Formula & Space group & Functional & Remark & Result \\
\hline
TiBi$_2$ & #70 & r2SCAN+D3(BJ)-ATM & - & volume of the conventional unit cell (Z = 16) 1148 Å³; volume per atom 23.91 Å³ \\
SrAg2O2 & I41/amd & r2SCAN & - & conventional cell volume (Z = 4) 333.6 Å³ \\
AlN & Fm-3m & LDA & - & volume of the unit cell (Z = 4) 64.87 Å³ \\
GaSb & #57 & r2SCAN+rVV10 & - & unit cell volume 201.2 Å³; number of formula units Z 4 \\
HfN & P63/mmc & PET-MAD-S 1.6 (machine-learned potential) & - & cell volume V 45.99 Å³; number of formula units Z 2 \\
C$_{26}$H$_{26}$S$_2$ & #2 & HSE06+D3(BJ) & doubtful: the cell isn't fully relaxed & unit cell volume 498.4 Å³; number of atoms in the cell 54 \\
Ca$_6$SnPbNF & #216 & mBEEF & - & conventional cell volume (40 atoms) 973.0 Å³ \\
TlFeS$_2$ & #12 & r2SCAN+rVV10 & - & cell volume V 374.4 Å³; number of atoms in the cell 16 \\